melt-quenched amorphous Ta0.6Nb0.3Y0.1O2.4; r2SCAN+rVV10 (remark: a learned potential made the glass); vibrational entropy at 300 K 2.45 k_B per atom; vibrational zero-point energy 70.8 meV per atom
SrNiSi3 [I4mm], (100) facet, 6.2 Å thick layer; PBEsol+DMFT; γel 6.585 mJ/(mol K²)